RuOI₂ (space group Immm) by r2SCAN+rVV10 -> unit cell volume 195.5 Å³, number of atoms in the cell 8
MgSn₃Br₈ (space group R3̄m) by r2SCAN+rVV10 -> unit-cell volume (hexagonal axes) 1143 Å³, number of atoms in the cell 36
SrSn₂P₂ (space group R3̄m) by r2SCAN+rVV10 -> unit-cell volume (hexagonal axes) 386.1 Å³, number of atoms in the cell 15
ScBi₂TiO₆ (space group R3) by PBE -> cell volume V (hexagonal axes) 398.2 Å³, number of atoms in the cell 30
Cd₃Se₂Te (space group I4̄m2) by Stillinger-Weber (force field) -> cell volume 356.2 Å³, number of atoms in the cell 12, volume per atom 29.68 Å³
C₇H₃F₂Sb (space group P2₁/m) by SevenNet-l3i5+D3(BJ) (machine-learned potential) -> cell volume 320.4 Å³, number of formula units Z 2, volume per atom 12.32 Å³
Pb₂SnS₃ (space group Immm) by r2SCAN -> unit cell volume 311.8 Å³, number of atoms in the cell 12
AgZn (space group R3̄m) by PBE+D4 -> cell volume V (hexagonal axes, Z = 3) 94.32 Å³